- Sr2AcPaSb4 (P2/m): r2SCAN+rVV10 electron effective mass at 4° from [101] 0.85 m_0, me* along b 0.90 m_0, electron effective mass at 4° from [10−1] 5.4 m_0
- BaSrCr2O8 (R-3): r²SCAN me* (∥ ab) 12 m_0, electron effective mass me* along the c direction 9.2 m_0
- Rb3ErY2S6 (C2/m): r2SCAN+rVV10 me* along b 0.50 m_0, electron effective mass along [100] 0.50 m_0, effective mass of electrons along the ab-plane normal 0.67 m_0
- KPu(PO4)2 (C2/m): r²SCAN me* along b 29 m_0
- Ba3Nb6Si4O26 (P-62m): r²SCAN me* (∥ ab) 24 m_0, electron effective mass me* along the c direction 0.42 m_0
- Cu2C3N3H3I2 (Cmc21): r²SCAN me* along b 1.9 m_0, electron effective mass me* along the c direction 4.4 m_0, electron effective mass along [100] 13 m_0
- CsIn7S9 (Pmmn): r2SCAN+rVV10 electron effective mass me* along the c direction 0.30 m_0, electron effective mass along [100] 0.30 m_0, me* along b 0.51 m_0
- RaCaOsO6 (P312): r²SCAN me* (∥ ab) 1.8 m_0, electron effective mass me* along the c direction 1.3 m_0
- Sr2ScO3Br (P4/nmm): r2SCAN+rVV10 me* (∥ ab) 0.43 m_0, electron effective mass me* along the c direction 2.2 m_0
- Li2CaNpCl8 (P-1): r2SCAN+rVV10 electron effective mass at 2° from the c axis 5.2 m_0
- Li4Ta3NbO12 (R3): r²SCAN me* (∥ ab) 3.4 m_0, electron effective mass me* along the c direction 1.3 m_0
- AgBSe2 (Pna21): r²SCAN electron effective mass me* along the c direction 0.14 m_0, me* along b 0.20 m_0, electron effective mass along [100] 0.20 m_0